AuF (space group P2_1/m, #11), at 600 K by r²SCAN+rVV10 → Λ_median of heat-carrying phonons 11 nm, median heat-carrier speed 2.0 km s⁻¹, median lifetime of heat-carrying phonons 4.8 ps
PtS2 (space group R-3m, #166), point defect H(i) by HSE06 hybrid DFT → (1+/0) charge transition level above the VBM 1.15 eV, (1+/0) charge transition level below the CBM 0.61 eV, (0/1-) charge transition level above the VBM 1.47 eV, (0/1-) charge transition level below the CBM 0.29 eV
YCu3Pt4O12 (space group Im-3) by r²SCAN+U → saturation magnetic polarisation Js 0.12 T, degree of spin polarisation at the Fermi energy -61 %
ordered Ta0.5Nb0.5O2 (space group C2/m, #12), point defect Li(i) by the study of a defect (r²SCAN, against HSE06's band edges) → defect formation energy at mid-gap under the most favorable growth conditions 1.55 eV, formation energy of the interstitial with the Fermi level at midgap, referenced to the pure element -0.56 eV
AlCrV (space group P3m1, #156), (11-21) slab by r2SCAN meta-GGA → surface energy per unit area 2.23 J m-2
Ta2Gd2O7Cl2 (space group C2/m, #12) by r2SCAN meta-GGA → mean Gd Bader volume 14.3 Å^3, mean Ta Bader volume 9.3 Å^3, mean O Bader volume 12.8 Å^3, mean Cl Bader volume 24.6 Å^3
Zn6PtRhSr2 (space group Fm-3m, #225) by r2SCAN meta-GGA → CIELAB lightness L* 65, CIELAB a* 2, CIELAB yellow-blue coordinate b* -7, C*ab 8
InCd2Sc3 (space group P4/mmm, #123) by PET-OMat-S (machine-learned potential) → ΔEf -0.35 eV per atom
alpha-ZrS2O8, hole carriers by HSE06+SOC (remark: The holes are so heavy that they may hop rather than move in bands, which the calculation assumes) → Seebeck coefficient at 900 K and a carrier concentration of 1e+18 cm⁻³ 862 μV/K, Seebeck coefficient at 900 K and a carrier concentration of 1e+19 cm⁻³ 664 μV/K, Seebeck coefficient at 900 K and a carrier concentration of 1e+20 cm⁻³ 465 μV/K, Seebeck coefficient at 900 K and a carrier concentration of 1e+21 cm⁻³ 267 μV/K
BaTiO3/K0.5Ag0.5NbO3 heterostructure, (001) orientation, at the in-plane lattice constant of K0.5Ag0.5NbO3 by a dielectric-dependent hybrid+SOC → VBM of BaTiO3 relative to K0.5Ag0.5NbO3 -0.049 eV, computed energy gap of BaTiO3 3.199 eV, computed energy gap of K0.5Ag0.5NbO3 2.731 eV
ordered Ga0.875Al0.125N (space group P3m1, #156) by DFT (PBEsol) → computed largest spacing between adjacent energy levels near the Fermi level 2.033 eV, computed occupied-unoccupied gap 2.033 eV
ZrCa2O4 (space group Pbam, #55) by r2SCAN meta-GGA → ratio of bulk modulus to shear modulus 1.81, longitudinal sound velocity 7.42 km s⁻¹, S-wave velocity VS 4.18 km s⁻¹, average sound speed v_avg 4.65 km s⁻¹, Debye temp. 586 K, lower limit of lattice thermal conductivity 1.6 W/(m·K)